First-principles data

[DFT (r2SCAN)] YbSi3 (space group I4/mmm): average Bader charge of Yb = 1.33 e, average Bader charge of Si = -0.44 e
[DFT (r2SCAN)] YFe2 (space group I41/amd): average Bader charge of Y = 1.39 e, average Bader charge of Fe = -0.69 e
[r²SCAN+rVV10] InZr2S4 (space group P2/m): average Bader charge of In = 0.70 e, average Bader charge of Zr = 2.06 e, average Bader charge of S = -1.21 e
[DFT (r2SCAN)] YbRhCu (space group Imma): average Bader charge of Yb = 1.33 e, average Bader charge of Rh = -1.01 e, average Bader charge of Cu = -0.31 e
[DFT (r2SCAN)] Sc2HfCo (space group Cmcm): average Bader charge of Sc = 1.30 e, average Bader charge of Hf = -0.21 e, average Bader charge of Co = -2.39 e
[r²SCAN+rVV10] CsNaPaBr6 (space group P-31c): average Bader charge of Cs = 0.88 e, average Bader charge of Na = 0.88 e, average Bader charge of Pa = 2.34 e, average Bader charge of Br = -0.68 e
[DFT (r2SCAN)] Sc6AgIn5 (space group P2/m): average Bader charge of Sc = 1.36 e, average Bader charge of Ag = -1.29 e, average Bader charge of In = -1.37 e
[DFT (r2SCAN)] Cr5Se6 (space group P-31c): average Bader charge of Cr = 1.17 e, average Bader charge of Se = -0.97 e
[DFT (r2SCAN)] K2TiW3O12 (space group R-3m): average Bader charge of K = 0.93 e, average Bader charge of Ti = 2.40 e, average Bader charge of W = 3.19 e, average Bader charge of O = -1.15 e
[DFT (r2SCAN)] CeRuB2 (space group Pnma): average Bader charge of Ce = 1.42 e, average Bader charge of Ru = -0.32 e, average Bader charge of B = -0.55 e
[DFT (r2SCAN)] ScMoSi (space group Pnma): average Bader charge of Sc = 1.51 e, average Bader charge of Mo = -0.19 e, average Bader charge of Si = -1.31 e
[r²SCAN+rVV10] Rb3Ce2NpS6 (space group C2/m): average Bader charge of Rb = 0.80 e, average Bader charge of Ce = 1.87 e, average Bader charge of Np = 1.91 e, average Bader charge of S = -1.34 e